Calculated properties

Calculations on ruthenium sesquioxide (space group C2/c) with r²SCAN yield a cell volume (20 atoms) of 208.0 Å³.
Calculations on HoCo3Ga2 (space group P6/mmm) with PBE yield a cell volume (Z = 3) of 266.0 Å³.
With r2SCAN+rVV10, we obtain for gallium monosulfide (space group R-3m) a cell volume (hexagonal axes) of 259.0 Å³ and a number of formula units Z of 6.
Calculations on gupeiite (triiron silicide) with OFR2 yield a cell volume (16 atoms) of 170.1 Å³.
Calculations on Rb4Cd2PbSn (space group Amm2) with PBEsol yield a cell volume (16 atoms) of 649.2 Å³.
With MACE-MPA-0 (machine-learned potential), we obtain for IrPt2 (space group C2/m) a cell volume of 90.74 Å³ and a number of atoms in the cell of 6.
Calculations on MgLa2 (space group P4/mmm) with r²SCAN yield a cell volume (Z = 2) of 201.5 Å³.
Calculations on ordered AlP0.25As0.25Sb0.5 (space group Ama2) with MACE-MPA-0 (machine-learned potential) yield a cell volume (32 atoms) of 813.6 Å³.
Calculations on HgZnCd2S4 (space group Amm2) with Stillinger-Weber (force field) yield a cell volume of 377.7 Å³ and a number of formula units Z of 2.
With PBEsol, we obtain for InAl2PBi2 (space group P3m1) a cell volume (6 atoms) of 177.2 Å³ and a volume per atom of 29.53 Å³.
With PBEsol, we obtain for Pb3Nb2TiO9 (space group P-3m1) a cell volume (15 atoms) of 192.1 Å³ and a volume per atom of 12.81 Å³.
Calculations on ScPt2 (space group Pnma) with r²SCAN yield a cell volume of 196.8 Å³ and a number of formula units Z of 4.
With PBEsol, we obtain for RbLiMn3O6 (space group C2) a cell volume of 268.3 Å³ and a number of formula units Z of 2.
With r²SCAN, we obtain for KRh2As2 (space group I4/mmm) a cell volume of 214.5 Å³, a number of formula units Z of 2 and a volume per atom of 21.45 Å³.
Calculations on Ru3Co2Cu (space group Amm2) with PET-OMat-S (machine-learned potential) yield a cell volume (12 atoms) of 150.7 Å³.
Calculations on Zr3TiO8 (space group I-42m) with r²SCAN yield a cell volume of 265.9 Å³, a number of formula units Z of 2 and a volume per atom of 11.08 Å³.
With r²SCAN, we obtain for PdCl4 (space group I41md) a cell volume (Z = 4) of 457.5 Å³.
Calculations on TaMoSSe3 (space group P3m1) with r2SCAN+rVV10 yield a cell volume of 124.3 Å³ and a number of atoms in the cell of 6.
Calculations on Ag2RhSiSe5 (space group P21/m) with r2SCAN+rVV10 yield a cell volume of 816.8 Å³ and a number of atoms in the cell of 36.
Calculations on Heusler LuCu2In (space group Fm-3m) with PET-OMAD-S (machine-learned potential) yield a cell volume of 271.1 Å³ and a number of formula units Z of 4.
Calculations on Sc4AuAl12 (space group Im-3m) with r²SCAN yield a cell volume (34 atoms) of 596.4 Å³.
With MACE-MPA-0 (machine-learned potential), we obtain for ε-iron monosilicide (space group P213) a cell volume (8 atoms) of 85.96 Å³.
With PBEsol, we obtain for PdPtFe6 (space group P-6m2) (remark: doubtful: it relaxed to a cell whose proportions differ from the given one's by over 8%) a cell volume of 90.85 Å³ and a number of formula units Z of 1.
With MACE-MPA-0 (machine-learned potential), we obtain for KIrTe2 (space group R-3m) a cell volume (hexagonal axes, Z = 3) of 343.4 Å³.
Calculations on Mo2B3 (space group Imm2) with PBEsol yield a cell volume (Z = 2) of 95.48 Å³ and a volume per atom of 9.548 Å³.
Calculations on Ba3V2O7 (space group I4/mmm) with r2SCAN+rVV10 yield a cell volume (24 atoms) of 326.6 Å³.
Calculations on BaSrCd2Zn2 (space group P-3m1) with HSE06 yield a cell volume of 181.1 Å³, a number of formula units Z of 1 and a volume per atom of 30.19 Å³.
With r²SCAN, we obtain for Sr5Pt19 (space group R-3m) a cell volume (hexagonal axes) of 1367 Å³ and a number of atoms in the cell of 72.
With EAM (force field), we obtain for NiPt3Al8 (space group Pm-3m) a cell volume (Z = 1) of 201.0 Å³ and a volume per atom of 16.75 Å³.
With r²SCAN, we obtain for SrCrHO2 (space group P4/mmm) a cell volume of 54.80 Å³, a number of atoms in the cell of 5 and a volume per atom of 10.96 Å³.
With r2SCAN+rVV10, we obtain for Sr3PbS4 (space group Pm-3m) a cell volume of 215.6 Å³ and a number of formula units Z of 1.
Calculations on BeZn3Se4 (space group P3m1) with PBEsol yield a cell volume of 168.5 Å³, a number of formula units Z of 1 and a volume per atom of 21.06 Å³.